Calculations on In3TiC3 (space group P6_3/mmc, hexagonal) (constrained to the ScIn3C3 lattice) with PBEsol+DMFT yield a long-time d-shell moment in the paramagnet (maximum over sites) of 0.465 Bohr magnetons, a maximum instantaneous local moment of a d shell of 1.580 Bohr magnetons and an effective mass enhancement of 1.374.

Calculations on Ga2Ir2Fe2TiZr (space group P-4m2, tetragonal) with PBEsol+DMFT yield a long-time d-shell moment in the paramagnet (maximum over sites) of 0.191 Bohr magnetons, a maximum instantaneous local moment of a d shell of 1.692 Bohr magnetons and an effective mass enhancement of 1.432.